First-principles data

IrNi2Cu (Cmcm) was studied in GGA-PBE, where its cell volume (Z = 4) equals 194.2 Å³ and its volume per atom equals 12.14 Å³.
Within PET-OMat-S+D3(BJ) (machine-learned potential), trigonal Ga₄In₄AsP₃Sb₄ (P3m1, no. 156) is found to have a cell volume of 440.2 Å³, a number of formula units Z of 1 and a volume per atom of 27.51 Å³.
Within r²SCAN, rhombohedral LaIn₃Cu₄O₈ (R3̄m, no. 166) is found to have a cell volume (hexagonal axes, 48 atoms) of 709.9 Å³.
Within PET-OMat-S (machine-learned potential), Ta7Ru (I4/mmm) is found to have a cell volume of 281.6 Å³ and a number of atoms in the cell of 16.